DFT results

triclinic C13H12F3IN2 (space group P-1)
functional: r²SCAN+rVV10
mean Bader charge (C): 0.29 e
mean Bader charge (H): 0.06 e
mean Bader charge (N): -1.30 e
mean Bader charge (I): 0.24 e
mean Bader charge (F): -0.68 e

tetragonal InNiNb (space group I4mm)
functional: r2SCAN
field gradient Vzz (Nb): 6.51 ×10²¹ V/m²
field gradient's asymmetry (Nb): 0.00
quadrupole coupling size (Nb): 50.3 MHz
highest NQR line (Nb): 8.39 MHz
field gradient Vzz (Ni): -1.97 ×10²¹ V/m²
field gradient's asymmetry (Ni): 0.00

orthorhombic IrNi5 (space group Cmmm)
functional: r2SCAN
magnetisation: 0.81 T
spin polarisation at Fermi level: -72 %

glassy C:H (95 at.% C and 5 at.% H, ρ = 3.457 g/cm³)
functional: r²SCAN+rVV10
remark: a learned potential made the glass; the glass is under strong stress
harmonic heat capacity (100 K): 0.0316 J/(g K)
harmonic heat capacity (150 K): 0.110 J/(g K)
harmonic heat capacity (200 K): 0.234 J/(g K)
harmonic heat capacity (250 K): 0.389 J/(g K)
harmonic heat capacity (300 K): 0.557 J/(g K)
harmonic heat capacity (400 K): 0.883 J/(g K)

Zr2Si (space group I4/mcm), (110) surface
functional: r2SCAN
surface energy: 2.32 J/m²

Ca4Cu2Al3 (space group C2/m)
functional: r2SCAN
interband ε2 (0.5 eV): 78
interband ε2 (0.75 eV): 45
interband ε2 (1 eV): 29
interband ε2 (1.25 eV): 24
interband ε2 (1.5 eV): 21
interband ε2 (2 eV): 13

rutile MoO2 (space group P42/mnm), +1.5% biaxial strain in the (110) plane
functional: AM05
net magnetic moment: 0.65 μB per atom

tetragonal iron trialuminide (space group P4_2/mnm)
functional: B1WC
median energy of the optical transitions: 4.065 eV

orthorhombic CsHO (space group Cmc2_1), constrained to the RbHO lattice
functional: G0W0+BSE
binding energy of the lowest direct exciton: 0.670 eV
energy of the lowest bright exciton: 5.673 eV
refractive index at 589 nm with excitons: 1.827

glassy La30.4Sc9.6O60
functional: r²SCAN with HSE06's shift
remark: a learned potential made the glass
theoretical Tauc gap: 5.024 eV
refractive index at 633 nm: 2.094

trigonal Cu2CaSrSi2 (space group P-3m1)
functional: r2SCAN
field gradient Vzz (Sr): -4.42 ×10²¹ V/m²
field gradient's asymmetry (Sr): 0.00
quadrupole coupling size (Sr): 32.6 MHz
highest NQR line (Sr): 5.44 MHz
field gradient Vzz (Ca): -1.19 ×10²¹ V/m²
field gradient's asymmetry (Ca): 0.00

tetragonal Bi2Sr5O2 (space group P4/mmm)
functional: HSE06+SOC
undoped conductivity over relaxation time (300 K): 4.5e-06 ×10¹⁸ per Ω m s
undoped conductivity over relaxation time (600 K): 0.0059 ×10¹⁸ per Ω m s
undoped conductivity over relaxation time (900 K): 0.084 ×10¹⁸ per Ω m s